First-principles data

formula; space group; case; theory; relative coherence contribution to the lattice thermal conductivity at room temperature (BTE, r2SCAN, one element's mass changed) [%]; relative weight of four-phonon processes in the scattering of heat-conducting phonons at room temperature after changing the mass of one atomic species (r2SCAN Boltzmann transport) [%]; κ-weighted median phonon MFP at room temperature with mass substitution on one element (Boltzmann transport, r2SCAN meta-GGA) [nm]; κL along a at room temperature (BTE, r2SCAN, one element's mass modified) [W m-1 K-1]; κL along b at room temperature (r2SCAN, phonon BTE, modified mass for one element) [W m-1 K-1]; c-axis lattice thermal conductivity at room temperature from the Boltzmann transport equation in r2SCAN with the atomic mass of one element altered [W m-1 K-1]
MgBeTe2; I-42d, no. 122; temperature: 300, mass of: Mg, mass: 112.4; Boltzmann equation in r2SCAN+rVV10, with Mg's mass set to 112.4; 1.00; 9.0; 116.3; 7.76; 7.76; 6.49
Zn2GaO2N; Cmc2_1, no. 36; temperature: 300, mass of: O, mass: 12.0; Boltzmann equation in r2SCAN, with O's mass set to 12; 0.57; 7.5; 188.6; 35.06; 39.19; 43.66
orthorhombic ZnSnN2; Pna21; temperature: 300, mass of: Sn, mass: 28.1; Boltzmann equation in r2SCAN, with Sn's mass set to 28.1; 0.52; 4.6; 416.3; 33.73; 34.27; 37.03
BaSrCu4O8; Cmmm, no. 65; temperature: 300, mass of: Sr, mass: 137.3; Boltzmann equation in r2SCAN, with Sr's mass set to 137.3; 3.84; 10.7; 13.7; 26.98; 4.90; 3.30
Lu3CuGeSe7; P6_3, no. 173; temperature: 300, mass of: Lu, mass: 88.9; Boltzmann equation in r2SCAN+rVV10, with Lu's mass set to 88.9; 23.17; 11.3; 17.7; 1.09; 1.09; 1.17